First-principles data

Calculations on Cd vacancy in Ag2CdSnSe2S2 (Fmm2) (in the growth that favours it most) with r²SCAN+rVV10 with HSE06 band edges yield a formation energy E_f of the defect with charge 0 for a Fermi level at the top of the valence band of 1.80 eV, a formation energy E_f of the defect with charge -1 for a Fermi level at the top of the valence band of 2.06 eV and a formation energy E_f of the defect with charge -2 for a Fermi level at the top of the valence band of 2.35 eV.
With r²SCAN with HSE06 band edges, we obtain for interstitial H in Cu6Zn3As4S12 (R3) (in the growth that favours it most) a formation energy E_f of the defect with charge +1 for a Fermi level at the top of the valence band of 1.14 eV and a formation energy E_f of the defect with charge -1 for a Fermi level at the top of the valence band of 2.41 eV.
Calculations on an aluminum-for-zinc substitution in CZTS (Cu2ZnSnS4) (I-42m) (at the allowed chemical potentials that minimize its formation energy) with r²SCAN with HSE06 band edges yield a formation energy E_f of the defect with charge +1 for a Fermi level at the top of the valence band of -0.16 eV and a formation energy E_f of the defect with charge 0 for a Fermi level at the top of the valence band of 0.98 eV.
With r²SCAN with HSE06 band edges, we obtain for Cu on Al's site in Cu2Al2TeSe3 (C2) (in the growth that favours it most) a formation energy E_f of the defect with charge -2 for a Fermi level at the top of the valence band of 2.96 eV.
With r²SCAN+rVV10 with HSE06 band edges, we obtain for La on Hg's site in cinnabar-type HgSe (P3221) (in the growth that favours it most) (remark: further charges may be stable) a formation energy E_f of the defect with charge +1 for a Fermi level at the top of the valence band of 0.20 eV and a formation energy E_f of the defect with charge 0 for a Fermi level at the top of the valence band of 1.61 eV.
With r²SCAN with HSE06 band edges, we obtain for Cl on O's site in X2-Y2SiO5 (C2/c) (site 8f at 0.09 0.5 0.14, in the growth that favours it most) a formation energy E_f of the defect with charge +1 for a Fermi level at the top of the valence band of -1.52 eV, a formation energy E_f of the defect with charge 0 for a Fermi level at the top of the valence band of 3.46 eV and a formation energy E_f of the defect with charge -1 for a Fermi level at the top of the valence band of 7.78 eV.
With r²SCAN with HSE06 band edges, we obtain for an oxygen interstitial in magnesium orthosilicate (Mg2SiO4) (Cmc2_1) (at the allowed chemical potentials that minimize its formation energy) a formation energy E_f of the defect with charge +2 for a Fermi level at the top of the valence band of 2.06 eV, a formation energy E_f of the defect with charge +1 for a Fermi level at the top of the valence band of 3.55 eV, a formation energy E_f of the defect with charge 0 for a Fermi level at the top of the valence band of 4.42 eV, a formation energy E_f of the defect with charge -1 for a Fermi level at the top of the valence band of 6.85 eV and a formation energy E_f of the defect with charge -2 for a Fermi level at the top of the valence band of 10.72 eV.
With r²SCAN with HSE06 band edges, we obtain for a missing tin atom in SnPt2Ti2Si (Pm) (1b position, fractional coordinates 0.37, 0.5, 0.62, optimal growth conditions for forming the defect) (remark: further charges may be stable) a formation energy E_f of the defect with charge +2 for a Fermi level at the top of the valence band of 2.42 eV, a formation energy E_f of the defect with charge +1 for a Fermi level at the top of the valence band of 2.72 eV, a formation energy E_f of the defect with charge 0 for a Fermi level at the top of the valence band of 3.33 eV, a formation energy E_f of the defect with charge -1 for a Fermi level at the top of the valence band of 4.09 eV and a formation energy E_f of the defect with charge -2 for a Fermi level at the top of the valence band of 5.03 eV.
With r²SCAN with HSE06 band edges, we obtain for a missing neodymium atom in MoNdO4Br (P-1) (2i site, fractional coordinates 0.14, 0.13, 0.73, growth regime where this defect forms most readily) a formation energy E_f of the defect with charge +1 for a Fermi level at the top of the valence band of 5.36 eV, a formation energy E_f of the defect with charge 0 for a Fermi level at the top of the valence band of 6.04 eV, a formation energy E_f of the defect with charge -1 for a Fermi level at the top of the valence band of 6.25 eV, a formation energy E_f of the defect with charge -2 for a Fermi level at the top of the valence band of 7.66 eV and a formation energy E_f of the defect with charge -3 for a Fermi level at the top of the valence band of 9.29 eV.
Calculations on a missing palladium atom in PdCuSbS3 (P2_12_12_1) (at the allowed chemical potentials that minimize its formation energy) with r²SCAN with HSE06 band edges yield a formation energy E_f of the defect with charge +2 for a Fermi level at the top of the valence band of 1.42 eV, a formation energy E_f of the defect with charge 0 for a Fermi level at the top of the valence band of 1.50 eV and a formation energy E_f of the defect with charge -2 for a Fermi level at the top of the valence band of 2.39 eV.
With r²SCAN with HSE06 band edges, we obtain for a fluorine-for-oxygen substitution in GaGeO3 (P-31m) (at the allowed chemical potentials that minimize its formation energy) a formation energy E_f of the defect with charge +1 for a Fermi level at the top of the valence band of -1.51 eV and a formation energy E_f of the defect with charge -1 for a Fermi level at the top of the valence band of 5.09 eV.
Calculations on a nitrogen-for-oxygen substitution in rubidium lanthanum tungstate (RbLaW2O8) (C2/m) (4i site, fractional coordinates 0.49, 0, 0.65, growth regime where this defect forms most readily) with r²SCAN with HSE06 band edges (remark: further charges may be stable) yield a formation energy E_f of the defect with charge +1 for a Fermi level at the top of the valence band of 1.11 eV, a formation energy E_f of the defect with charge 0 for a Fermi level at the top of the valence band of 2.52 eV and a formation energy E_f of the defect with charge -1 for a Fermi level at the top of the valence band of 4.72 eV.